InS in R3m was studied in vdW-DF2, where its cell volume V (hexagonal axes) equals 355.8 Å³, its number of formula units Z equals 6 and its volume per atom equals 29.65 Å³.

ZrVS3Se in P3m1 was studied in SCAN+rVV10, where its cell volume V (Z = 1) equals 127.6 Å³ and its volume per atom equals 21.26 Å³.

Within DFT (PBEsol), CdIn2SiO6 in P-6m2 is found to have a cell volume V (10 atoms) of 126.6 Å³.

Within r2SCAN meta-GGA, Ni2Al3 in I4/mmm is found to have a cell volume V (10 atoms) of 124.5 Å³ and a volume per atom of 12.45 Å³.

Within r2SCAN meta-GGA, WCoP in P-62m is found to have a cell volume V (9 atoms) of 108.2 Å³.

Within DFT (PBEsol), Al4BAs4Sb in R3m is found to have a cell volume V (hexagonal axes, 30 atoms) of 668.2 Å³ and a volume per atom of 22.27 Å³.

fcc Pd was studied in rev-vdW-DF2, where its cell volume V (4 atoms) equals 60.59 Å³.

ZrAl2Ga in I4/mmm was studied in DFT-LDA, where its cell volume V (Z = 2) equals 134.1 Å³ and its volume per atom equals 16.76 Å³.